Simulation summary

SrAgBiS3 (P21/m) / r2SCAN+rVV10 / unit cell volume 292.0 Å³ / number of formula units Z 2
W$_6$Ni$_7$ (#166) / PBEsol / unit cell volume (hexagonal axes, Z = 3) 490.1 Å³ / volume per atom 12.57 Å³
CoZnGa (#47) / r2SCAN / unit cell volume (3 atoms) 44.10 Å³ / volume per atom 14.70 Å³
VGeSb (#107) / PBEsol / unit cell volume 100.6 Å³ / number of formula units Z 2
Mo6CaS8 (R-3) / GFN1-xTB (tight binding) / unit cell volume (hexagonal axes, Z = 3) 796.7 Å³
KAlO2 (P-3m1) / LDA / unit cell volume (Z = 1) 43.38 Å³
ZnSiBi2 (R3m) / PBE / unit cell volume (hexagonal axes) 383.3 Å³ / number of atoms in the cell 12
BaMg$_2$Ni (#63) / r2SCAN / unit cell volume (16 atoms) 417.4 Å³